Calculated properties

When La₂S₂Se (Immm, no. 71) is calculated with TASK, the m_h* (harmonic average over directions) is 0.718 mₑ.
When MgAu₂F₈ (P2₁/c, no. 14) is calculated with r2SCAN, the E_hull is 0.0 meV atom⁻¹, the E_coh per atom is 3.33 eV/atom, the ρ_calc is 6.17 g/cm³ and the SOC-corrected formation energy is -1.939 eV/atom.
When CuCd₂GaS₄ (I-42m, no. 121) (temperature: 300, grain: 20, mass of: Ga, mass: 114.8) is calculated with Boltzmann equation in r2SCAN, with Ga's mass set to 114.8, the mean LTC at 300 K and 20 nm grain size from BTE calculations with the r2SCAN meta-GGA after changing one element's atomic mass is 1.47 W/mK.
We ran HSEsol on the (11-20) surface of BaPdAg2 (R-3m) (9.3 Å film) and found that its E_vac − E_F is 3.3 eV.
We ran r2SCAN + spin-orbit coupling on p-type conduction in SrAl₂(P₂O₇)₂ (P-1, no. 2) (remark: The holes are so heavy that they may hop rather than move in bands, which the calculation assumes) and found that its Seebeck coefficient at 900 K and a carrier concentration of 1e+18 cm⁻³ is 822 uV/K, its Seebeck coefficient at 900 K and a carrier concentration of 1e+19 cm⁻³ is 624 uV/K, its Seebeck coefficient at 900 K and a carrier concentration of 1e+20 cm⁻³ is 425 uV/K and its Seebeck coefficient at 900 K and a carrier concentration of 1e+21 cm⁻³ is 226 uV/K.
When Sr₂Au₁₅Sb₂ (R-3m, no. 166) is calculated with r2SCAN, the 5d orbital population per Au atom (occupied states) is 9.8, the DOS-weighted average of E − E_F over occupied Au 5d states is -4.46 eV, the 5s orbital population per Sb atom (occupied states) is 1.8, the DOS-weighted average of E − E_F over occupied Sb 5s states is -9.50 eV, the 5p orbital population per Sb atom (occupied states) is 3.5 and the DOS-weighted average of E − E_F over occupied Sb 5p states is -3.66 eV.
We ran r2SCAN on Rb₃Pd₂F₇ (I4/mmm, no. 139) and found that its net spin moment is 0.0 μB/atom.
When interstitial Sr in scheelite-type SrMoO4 (I41/a) is calculated with r2SCAN with HSE06 band edges (remark: further charges may be stable), the E_ZPL (hole capture, initial charge +1) is 3.62 eV, the mean phonon energy of the q → q + 1 hole-capture transition with q = +1 is 73 meV and the E_em (radiative h⁺ capture, initial charge +1) is 2.73 eV.
We ran r2SCAN on La4Co4Ga (C2/m) and found that its mean La Bader volume is 24.9 Å^3, its mean Co Bader volume is 19.6 Å^3 and its mean Ga Bader volume is 21.2 Å^3.
When La₅Rh₂O₁₂ (C2/m, no. 12) is calculated with r2SCAN, the electron effective mass for density of states calculations is 18 mₑ, the effective density of states in the conduction band at 300 K is 1.9e+21 cm⁻³, the separation between the lowest conduction band and the next one of the same spin is 0.00 eV, the effective mass (holes) is 9.4 mₑ, the hole density-of-states effective mass is 6.1 mₑ and the N_v at 300 K is 3.7e+20 cm⁻³.
We ran r2SCAN on SrCaFe2As2F2 (P4mm) and found that its c_V(298 K) is 0.431 kJ/(kg K).
We ran r2SCAN on the (010) surface of Sr3CaGe2 (Ibam) (ending in Sr over Ge, from the bulk band edges) and found that its CBM depth below vacuum is 1.7 eV.
When C₆H₃I₃ (P2₁2₁2₁, no. 19) is calculated with r2SCAN+rVV10, the E_hull is 263 meV atom⁻¹, the E_coh per atom is 4.62 eV/atom, the ρ_calc is 3.45 g/cm³ and the SOC-corrected formation energy is 0.187 eV/atom.
We ran r2SCAN on Ba₄Pd₂O (I4/mmm, no. 139) and found that its principal EFG component V_zz at the O site is 4.32 ×10²¹ V/m², its η_Q(O) is 0.00, its absolute value of eQV_zz/h at the oxygen nucleus is 2.67 MHz and its position of the highest-frequency peak in the oxygen NQR spectrum is 0.802 MHz.
When Li3GdP2 (P-3m1) is calculated with r2SCAN, the CBM effective mass is 0.37 mₑ.
When Cr₃(P₂O₇)₂ (P-1, no. 2) is calculated with r2SCAN+U and HSE06, the frequency of the strongest IR mode is 927 1/cm, the intensity of the strongest IR band is 1660 km/mol, the total infrared absorption intensity is 18932 km/mol and the highest infrared-active longitudinal optical mode frequency is 1314 1/cm.